Calculated properties

crystal & symmetry & system & functional & result \\
\hline
samarium oxide iodide & P4/nmm, no. 129 & - & r2SCAN+rVV10 & valence-band separation E_v1 − E_v2 0.00 eV \\
Sc3CBi & Pm-3m, no. 221 & - & DFT (r2SCAN) & ε′(633 nm) 2.1; optical dielectric constant (imaginary part, 633 nm) 9.4 \\
V2Ru & I4/mmm, no. 139 & (102) surface plane & DFT (r2SCAN) & work function φ 4.2 eV \\
Y5Ga2Sn & I4/mcm, no. 140 & - & DFT (r2SCAN) & PDOS(E_F) of yttrium 4d orbitals per eV per atom of Y 0.80; PDOS(E_F) of gallium 4s orbitals per eV per atom of Ga 0.019; PDOS(E_F) of gallium 4p orbitals per eV per atom of Ga 0.22; PDOS(E_F) of tin 5s orbitals per eV per atom of Sn 0.005; PDOS(E_F) of tin 5p orbitals per eV per atom of Sn 0.059 \\